Calculated properties

| crystal | space group | case | method | result |
|---|---|---|---|---|
| Ti4Ni4Ge7 | I4/mmm, No. 139 | - | DFT (PBEsol) | shear modulus 89 GPa; Young's modulus 225 GPa |
| Ir2CuAl4 | R-3m | +1.5% shear strain between [1-100] and [11-20] | DFT (PBEsol) | calculated E_g 0.00 eV |